Computed values

ScAlN₂(110) [wurtzite (10-10)] covered by BAs(110) by r2SCAN+rVV10 → W_sep 2.46 J m⁻², shortest nearest-neighbour distance across the interface 1.54 angstrom, interface dipole (ID) 2.96 eV
CoGe₂(201) covered by Ta₂C(0001) by r2SCAN+rVV10 → W_sep 4.52 J m⁻², shortest nearest-neighbour distance across the interface 2.50 angstrom, contact potential difference (CPD) 0.216 eV
SrTa₂O₆(100) covered by CuAlS₂(101) by r2SCAN+rVV10 → W_sep 1.40 J m⁻², shortest nearest-neighbour distance across the interface 1.77 angstrom, interface dipole (ID) 2.18 eV
YF₃(010) covered by LaPt₂(110) by r2SCAN+rVV10 (remark: this method failed a lab check: work of separation) → W_sep 0.75 J m⁻²
YCuS₂(100) covered by Zr(10-11) by r2SCAN+rVV10 (remark: this method failed a lab check: work of separation) → W_sep 1.80 J m⁻²
ZnSnF₆(01-12) covered by Mg₂Sn(111) by r2SCAN+rVV10 → W_sep 1.07 J m⁻², shortest nearest-neighbour distance across the interface 1.83 angstrom, interface dipole (ID) -2.65 eV
YAlO₃(110) covered by BeO(10-10), lattice match 2 by r2SCAN+rVV10 → W_sep 1.78 J m⁻², shortest nearest-neighbour distance across the interface 1.60 angstrom, interface dipole (ID) 1.60 eV
Ta₂Se(001) covered by Ni₂In₃(01-11) by r2SCAN+rVV10 → W_sep 0.70 J m⁻², shortest nearest-neighbour distance across the interface 2.47 angstrom, contact potential difference (CPD) 0.56 eV
MnF₂(100) covered by AlGaN₂(010) [wurtzite (10-10)] by r2SCAN+rVV10 → W_sep 1.83 J m⁻², shortest nearest-neighbour distance across the interface 1.88 angstrom, interface dipole (ID) -1.29 eV
Fm-3m Co2MnSi(110) on Cmcm La3TaO7(001) by r2SCAN+rVV10 (remark: this method failed a lab check: work of separation) → W_sep 1.38 J m⁻²
Pb(111) bonded to Hf-terminated SrHfO₃(010) by r2SCAN+rVV10 (remark: this method failed a lab check: a work of adhesion's change between two substrates) → W_sep 0.61 J m⁻², adhesion energy Wad (capped at twice the metal's surface energy) 0.61 J m⁻², contact angle (CA) 72 deg
F-43m SiGe(110) on P-4m2 CdZnTe2(100) [zincblende (110)] by r2SCAN+rVV10 → W_sep 1.10 J m⁻², shortest nearest-neighbour distance across the interface 2.33 angstrom, interface dipole (ID) 0.606 eV